Simulation summary

Task: estimate the DFT-PBEsol result for YNbO4 (space group F-43m).
Answer: unit-cell volume 762.8 Å³, number of atoms in the cell 24 and volume per atom 31.78 Å³

Task: estimate the r²SCAN+rVV10 result for C$_{3}$H$_{10}$N$_{2}$O$_{5}$ (space group Pna2$_{1}$).
Answer: unit cell volume (80 atoms) 626.4 Å³

Task: estimate the optB86b-vdW result for 2H-TaSe$_{2}$ (space group P6$_{3}$/mmc).
Answer: unit cell volume 130.9 Å³ and number of formula units Z 2

Q: What does rev-vdW-DF2 give for VRuSi (space group F$\bar{4}$3m)?
A: The volume of the conventional unit cell is 186.2 Å³ and the number of formula units Z is 4.

Task: estimate the DFT (LDA) result for Ba$_{2}$ZrTiO$_{6}$ (space group P4/mmm).
Answer: unit cell volume (10 atoms) 133.1 Å³ and volume per atom 13.31 Å³

Q: What does HISS give for Ba2ScBiN6 (space group P4/mmm)?
A: The cell volume is 159.3 Å³ and the number of formula units Z is 1.

Task: estimate the DFT-PBE result for LiNdSb$_{2}$ (space group P4/nmm).
Answer: unit cell volume (Z = 2) 205.8 Å³ and volume per atom 25.72 Å³

Task: estimate the r²SCAN+U result for LiMn4O8 (space group Cm).
Answer: volume of the unit cell (26 atoms) 273.5 Å³ and volume per atom 10.52 Å³

Task: estimate the DFT-PBEsol result for Zr$_{6}$VSb$_{2}$ (space group P$\bar{6}$2m).
Answer: cell volume V 189.8 Å³ and number of atoms in the cell 9

Q: What does rVV10 give for Y4SeS2 (space group R-3m)?
A: The volume of the conventional unit cell (hexagonal axes) is 515.3 Å³, the number of atoms in the cell is 21 and the volume per atom is 24.54 Å³.

Task: estimate the hybrid DFT (HSE06) result for AlB3P2As2 (space group P3m1).
Answer: unit cell volume 116.3 Å³ and number of formula units Z 1

Q: What does DFT (r2SCAN) give for Y$_{6}$LaSbO$_{12}$ (space group R$\bar{3}$)?
A: The cell volume V (hexagonal axes) is 929.5 Å³ and the number of formula units Z is 3.

Q: What does optB88-vdW give for ScS$_{2}$ (space group C2/m)?
A: The cell volume is 237.9 Å³ and the number of atoms in the cell is 12.

Q: What does DFT-PBEsol give for sudburyite (PdSb) (space group P6$_{3}$/mmc)?
A: The volume of the unit cell (4 atoms) is 80.56 Å³.

Task: estimate the DFT (r2SCAN) result for LiBaCu (space group P4/nmm).
Answer: unit cell volume 168.3 Å³ and number of atoms in the cell 6

Q: What does DFT (r2SCAN) give for cubic SrZrO3 (space group Pm-3m)?
A: The unit cell volume is 71.50 Å³ and the number of atoms in the cell is 5.

Q: What does DFT (r2SCAN) give for Ti$_{2}$Ru$_{3}$Al (space group P4/mmm)?
A: The unit cell volume (Z = 1) is 84.21 Å³.

Task: estimate the DFT-PBE result for Zr$_{3}$N$_{2}$ (space group R$\bar{3}$c).
Answer: cell volume (hexagonal axes, Z = 6) 435.4 Å³ and volume per atom 14.51 Å³

Task: estimate the PET-MAD-S 1.6 (machine-learned potential) result for CaMg$_{2}$AsN (space group C2/m).
Answer: cell volume V 426.7 Å³ and number of atoms in the cell 20

Task: estimate the DFT (r2SCAN) result for Ba$_{2}$AlTaO$_{6}$ (space group Fm$\bar{3}$m).
Answer: volume of the unit cell (Z = 4) 506.8 Å³ and volume per atom 12.67 Å³

Q: What does PET-OMat-S (machine-learned potential) give for ScBiAl2O6 (space group P-3m1)?
A: The cell volume V (Z = 1) is 118.2 Å³.

Q: What does optB88-vdW give for ZrTiS$_{4}$ (space group P$\bar{3}$m1)?
A: The cell volume V is 126.7 Å³ and the number of atoms in the cell is 6.

Task: estimate the DFT-PBE result for Ge$_{5}$SnN$_{8}$ (space group Pm).
Answer: cell volume 187.8 Å³, number of formula units Z 1 and volume per atom 13.41 Å³

Task: estimate the DFT-PBEsol result for Al3BPAsSb2 (space group Amm2).
Answer: conventional cell volume 361.5 Å³ and number of atoms in the cell 16

Q: What does PET-OMAD-S (machine-learned potential) give for CaCrO4 (space group I41/amd)?
A: The volume of the conventional unit cell is 323.4 Å³ and the number of formula units Z is 4.

Q: What does r²SCAN+U give for Rb$_{3}$Zn$_{2}$CoF$_{9}$ (space group P$\bar{3}$m1)?
A: The volume of the conventional unit cell is 208.8 Å³, the number of atoms in the cell is 15 and the volume per atom is 13.92 Å³.

Q: What does DFT (r2SCAN) give for Ti$_{4}$WC$_{4}$N (space group P6$_{3}$/mmc)?
A: The unit cell volume is 400.4 Å³ and the number of formula units Z is 4.

Q: What does r²SCAN+rVV10+SOC give for Li2PbGeS4 (space group I-42m)?
A: The unit cell volume (Z = 2) is 329.3 Å³.

Task: estimate the DFT (r2SCAN) result for Co$_{2}$Hf$_{2}$NbN$_{5}$ (space group P1).
Answer: volume of the conventional unit cell (20 atoms) 218.4 Å³

Task: estimate the r²SCAN+rVV10 result for Cd$_{4}$AsSe$_{2}$Cl (space group Pm).
Answer: unit cell volume (8 atoms) 228.4 Å³

Task: estimate the r²SCAN+rVV10 result for RbReBr$_{5}$ (space group C2/m).
Answer: volume of the conventional unit cell 425.2 Å³ and number of atoms in the cell 14

Task: estimate the DFT (r2SCAN) result for AgNbO$_{3}$ (space group R3c).
Answer: unit-cell volume (hexagonal axes) 368.1 Å³ and number of formula units Z 6